Calculated properties

Y$_2$PtAuGa$_4$ in Amm2 by r²SCAN => reflectivity at 450 nm 51 %, reflectivity at 550 nm 53 %, reflectivity at 633 nm 55 %, reflectivity at 650 nm 55 %
Mn2VAl in Fm-3m by r²SCAN => average Bader volume of Mn 15.5 Å^3, average Bader volume of V 12.3 Å^3, average Bader volume of Al 12.3 Å^3
Li$_3$Sm$_2$YTe$_6$ in C2/m by r2SCAN+rVV10 (remark: 4f levels left out) => energy above the ground-state hull 1 meV/atom, crystallographic density D$_x$ 5.60 g/cm³, SOC-corrected formation energy -1.518 eV atom⁻¹
Y$_5$Ga$_2$Si$_2$ in Cmce by r²SCAN => reflectivity at 450 nm 43 %, reflectivity at 550 nm 46 %, reflectivity at 633 nm 49 %, reflectivity at 650 nm 48 %
Mg2PdCuGa4 in Amm2 by r²SCAN => unscreened free-carrier plasma energy ħω_p 5.85 eV, smallest principal Drude plasma energy ħω_p 4.99 eV, lowest plasmon frequency 14.35 eV, localised surface plasmon Q factor (−ε$_1$/ε$_2$) for 633 nm light 0.33, solar-weighted absorptance of an optically thick sample 31 %, luminous transmittance of a 10 nm thick film 18 %
Au$_2$SbTe in Cm by GGA-PBEsol => V/N 23.2 Å3/atom
Sr$_2$Cr$_3$O$_8$ in P$\bar{1}$ by r2SCAN+U => bulk modulus 130 GPa
CsHI$_6$ in P$\bar{1}$ by r2SCAN+rVV10 => energy above the ground-state hull 59 meV/atom, atomization energy per atom 1.90 eV atom⁻¹, crystallographic density D$_x$ 4.09 g/cm³, SOC-corrected formation energy -0.415 eV atom⁻¹